DFT results

According to r2SCAN, harmonic, Ag5Al2 [C2/c] has a DFT (r2SCAN) vibrational entropy at T = 298 K of 273.0 J/(mol K), a r2SCAN maximum zone-center phonon frequency without the nonanalytic correction of 250 1/cm, a largest-magnitude imaginary frequency in the r2SCAN phonon spectrum (shown as negative, 0 if none) of 0 1/cm, a min ω_opt(Γ) (r2SCAN, < 0 if imaginary) of 58 1/cm, a centre of gravity of the r²SCAN vibrational density of states of 134 1/cm and a vibrational zero-point energy at the r²SCAN level of 24.9 meV per atom. At the r2SCAN, harmonic, at constant volume level, ScAl2N3 [Cmc21] shows a r²SCAN-calculated harmonic lattice heat capacity Cv at 298 K of 97.2 J/(mol K).